DFT results

Mg4P6N12S (I-43m, No. 217)
functional: r2SCAN
max. EO coefficient r_ij: 1.05 pm/V
max. electro-optic FOM (n³r): 7.44 pm/V
maximum electro-optic figure of merit n³r/ε (ε along the field): 1.01 pm/V
refractive index n: 1.921

AgBiMo2O8 (I-4m2, No. 119)
functional: r2SCAN + spin-orbit coupling
S_a (undoped, 900 K): -708 uV/K
Seebeck coefficient S_c of the undoped material at 900 K: -977 uV/K

Sc5Co2Bi (I4/mcm)
functional: r2SCAN
mean Sc Bader volume: 13.8 Å3
mean Co Bader volume: 26.4 Å3
mean Bi Bader volume: 43.8 Å3

Ta2VFe3 (P63/mmc)
functional: r2SCAN
theoretical band gap with SOC: 0.00 eV

Ru5Ir (P-62m, No. 189)
functional: PBEsol
G_H: 218.3 GPa
isotropic Young's modulus in the Voigt–Reuss–Hill (VRH) scheme: 543.8 GPa
C11: 648.1 GPa
C12: 202.3 GPa
C13: 196.9 GPa
C33: 722.3 GPa

Sb2O(SO4)(TeO3) (P-1)
functional: r2SCAN
VB1–VB2 splitting: 0.23 eV

La3Pd2PtSn3 (P-62m, No. 189)
functional: r2SCAN
La-5d N(E_F) per eV per La atom: 0.32
La-4f N(E_F) per eV per La atom: 0.026
Pd-4d N(E_F) per eV per Pd atom: 0.078
Pt-5d N(E_F) per eV per Pt atom: 0.11
Sn-5s N(E_F) per eV per Sn atom: 0.023
Sn-5p N(E_F) per eV per Sn atom: 0.13

MnFeGe (P-3m1), (10-11) surface, ending in half a plane of Mn over Fe
functional: r2SCAN
mean in-plane tensile surface stress: 1.1 N/m

NaAlSi3O8 (P-1), at 300 K
functional: r2SCAN
median phonon scattering time for heat-carrying modes: 0.99 ps

CoNi3Ge2 (P4mm, No. 99)
functional: PBEsol+DMFT
largest paramagnetic-state d-shell local moment at long times: 0.311 μB
max. d-shell μ_inst: 1.419 μB
quasiparticle mass enhancement 1/Z: 1.472

Ni3PtZn4 (Pmmm, No. 47)
functional: r2SCAN
single-crystal elastic constant C11: 209 GPa
single-crystal elastic constant C12: 159 GPa
single-crystal elastic constant C13: 157 GPa
single-crystal elastic constant C22: 254 GPa
single-crystal elastic constant C23: 119 GPa
single-crystal elastic constant C33: 246 GPa

Zr3MnAl3Ge2 (P-62m, No. 189)
functional: r2SCAN
V_zz(Zr): -3.00 ×10²¹ V/m²
electric field gradient asymmetry η at the zirconium nucleus: 0.85
absolute value of the nuclear quadrupole coupling constant of zirconium: 12.8 MHz
highest ν_NQR(Zr): 3.47 MHz
V_zz(Mn): -0.30 ×10²¹ V/m²
electric field gradient asymmetry η at the manganese nucleus: 0.07

film of BP(110) [F-43m] on Ca4Sb2O(001) [I4/mmm]
functional: r2SCAN+rVV10 with HSE06 band edges
valence band offset ΔE_v (positive if lower in the substrate): 0.152 eV
conduction band offset ΔE_c (positive if lower in the substrate): 0.738 eV

Y2Pt4NiAl3 (P-4m2, No. 115)
functional: r2SCAN
mean density of states in a window of roughly ±0.4 eV centred on E_F: 0.541 states/eV per atom

NbPtSi contact to GaAs(001)
functional: r2SCAN
interfacial energy γ: 1.42 J/m2

Rb2CdF2I2 (I4/mmm)
functional: r2SCAN
static dielectric constant κ: 7.6